First-principles data

| Compound | Space group | Functional | Result |
|---|---|---|---|
| cubic Ca₃InO | No. 221 | HSE06 | volume of the conventional unit cell (5 atoms) 116.5 Å³; volume per atom 23.29 Å³ |
| cubic Co₄Ti₃Ni | No. 229 | vdW-DF-cx | cell volume V 189.9 Å³; number of formula units Z 2 |
| orthorhombic SmSBr | No. 59 | r²SCAN+rVV10 | unit cell volume (6 atoms) 181.9 Å³; volume per atom 30.31 Å³ |
| TiSe | P63/mmc | PBEsol | unit cell volume 65.94 Å³; number of formula units Z 2 |
| Mg3Zn2 | P-3m1 | SCAN | cell volume V 97.41 Å³; number of formula units Z 1 |
| cubic Ru₂HfIn | No. 225 | r²SCAN | unit cell volume (16 atoms) 265.0 Å³ |
| Hg5ZnSe5Te | Pmm2 | r²SCAN | volume of the unit cell 353.1 Å³; number of atoms in the cell 12 |
| monoclinic MgPb₄Se₃Te₂ | No. 8 | SevenNet-0 (machine-learned potential) | unit cell volume (Z = 2) 608.0 Å³; volume per atom 30.40 Å³ |
| tetragonal RhPdAl | No. 107 | r²SCAN | conventional cell volume (6 atoms) 83.64 Å³ |
| SnO2 | P63mc | PBE+D3(BJ) | unit cell volume 79.63 Å³; number of formula units Z 2 |
| monoclinic Li₅TaO₅ | No. 12 | HSE06 | cell volume V (22 atoms) 212.5 Å³; volume per atom 9.660 Å³ |
| trigonal Sc₆Hf₂N₇ | No. 156 | r²SCAN | cell volume V 183.8 Å³; number of formula units Z 1; volume per atom 12.25 Å³ |
| LaBiOS2 | P4/nmm | HSE06+D3 | unit-cell volume 218.4 Å³; number of atoms in the cell 10 |
| monoclinic PdTeSe₄ | No. 12 | rVV10 | unit cell volume 302.5 Å³; number of formula units Z 2; volume per atom 25.21 Å³ |
| Ge | C2/m | PBEsol | cell volume V 380.4 Å³; number of atoms in the cell 16; volume per atom 23.77 Å³ |
| monoclinic AlVO₄ | No. 12 | r²SCAN | conventional cell volume (24 atoms) 254.7 Å³; volume per atom 10.61 Å³ |
| tetragonal EuZnH₄ | No. 88 | r²SCAN | cell volume (Z = 4) 281.0 Å³ |
| ZrSiO4 | Pmma | LDA | cell volume V 273.3 Å³; number of formula units Z 2 |
| åkermanite-type Sr₂CoSi₂O₇ | - | r²SCANh | cell volume V (Z = 2) 331.2 Å³ |
| tetragonal MnPdH₂ | No. 123 | r²SCAN | volume of the unit cell 34.44 Å³; number of atoms in the cell 4; volume per atom 8.610 Å³ |
| L12 Fe₃Pt | No. 221 | MACE-MPA-0 (machine-learned potential) | unit cell volume (4 atoms) 52.34 Å³ |
| rhombohedral In₂AsSb | No. 166 | PBE | unit cell volume (hexagonal axes, 12 atoms) 316.8 Å³; volume per atom 26.40 Å³ |
| Ca2BiCl | R-3m | r²SCAN+rVV10 | conventional cell volume (hexagonal axes) 362.8 Å³; number of atoms in the cell 12; volume per atom 30.23 Å³ |
| TaVWMo | Cmmm | r²SCAN | cell volume 250.4 Å³; number of formula units Z 4 |